First-principles data

formula, space group, case, functional, remark, result
Hg2SeS, I-42d, negative charge carriers (e⁻), HSE06 + SOC, -, "S (900 K, doping 1e+18 cm⁻³) -65 uV/K; S (900 K, doping 1e+19 cm⁻³) -88 uV/K"
Sr3Ni6As2P4, Immm, -, r2SCAN, -, average volume per atom 17.3 Å³/atom
Tl2SnCl4F2, C2/m, -, r2SCAN+rVV10, -, formation energy -1.69 eV per atom
NbRu2In, I4/mmm, -, LDA, -, calculated band gap 0.00 eV
HfCrZn11, C2/m, -, r2SCAN, -, product of resistivity and electron mean free path along the least favourable axis 32.0 ×10⁻¹⁶ Ω m²
LuIr3B2, P6/mmm, -, r2SCAN + SOC, "The undoped crystal's own electrons and holes change the coefficient by 10 μV/K or more up to 10²¹ per cm³ at 300 K, up to 10²¹ at 600 K and up to 10²¹ at 900 K, and the second set's often at heavier doping and lower temperature too. Those values, of which some even have their sign reversed, hang on the overlap, and on giving electrons and holes the same relaxation time. r2SCAN can close a real gap", Seebeck coefficient at zero doping and 300 K with 1/τ(E) ∝ DOS(E) -12 uV/K; Seebeck coefficient at zero doping and 600 K with 1/τ(E) ∝ DOS(E) -16 uV/K; Seebeck coefficient at zero doping and 900 K with 1/τ(E) ∝ DOS(E) -25 uV/K
Mg5Au4Zn2, C2/m, -, r2SCAN, -, intraband plasma frequency 6.22 eV; RMS Fermi velocity 10.5 ×10⁵ m/s; ρ0 × λ 14.1 ×10⁻¹⁶ Ω m²; minimum plasma frequency 5.46 eV; plasma frequency along the direction where it is highest 6.79 eV; product of bulk resistivity and mean free path (ρ0λ) along the optimal axis 12.4 ×10⁻¹⁶ Ω m²
ScGe2GaSeS4, Cm, on the lattice of ScGe2SbSeS4, PBEsol, -, "mean nearest-neighbor separation 2.466 angstrom; ⟨dNN⟩ (Ga site, 6-fold coordination) 2.648 angstrom"
CaBiTe3, C2/m, -, PBEsol, -, harmonic average of the effective mass of holes over crystal directions 0.282 m₀; arithmetic mean of the Voigt and Reuss shear moduli 5.16 GPa; isotropic Young's modulus in the Voigt–Reuss–Hill (VRH) scheme 14.56 GPa; Poisson's ratio (Hill) 0.412; polycrystalline longitudinal sound velocity 2.547 km/s
C10H4F2, P21/c, -, r2SCAN+rVV10, -, hole mass 2° off the a-axis 3.7 m₀; mh* (2° from c*) 16 m₀; hole effective mass along b 25 m₀
C6H12Cl4Hg2N4, Fddd, -, r2SCAN+rVV10, -, formation energy -0.25 eV per atom
PbSnTe2, R3m, +1.2% uniaxial deformation along [1-100], PBEsol, doubtful: the gap is so narrow that the bands may be crossed or inverted, calculated band gap 0.05 eV
cubic lutetium pyrogermanate, -, negative charge carriers (e⁻), r2SCAN + SOC, -, "S (900 K, doping 1e+18 cm⁻³) -496 uV/K; S (900 K, doping 1e+19 cm⁻³) -300 uV/K; S (900 K, doping 1e+20 cm⁻³) -127 uV/K"
Cu2NiF6, C2/c, -, r2SCAN+U, -, mn* at 17° to the bc-plane normal 3.1 m₀; effective electron mass in the b direction 4.7 m₀; electron m* at 17° relative to the c axis 12 m₀
ScZrAl, P4/nmm, -, SevenNet-l3i5 (machine-learned potential), -, lowest zone-centre optic mode frequency (negative when imaginary) 68.74 1/cm
Y6RhAl2, P-62m, -, r2SCAN, -, 400–700 nm absorption cross section per volume of a sphere in water in the small-particle limit 20 μm²/μm³; 700–1350 nm absorption cross section per volume of a sphere in water in the small-particle limit 7.1 μm²/μm³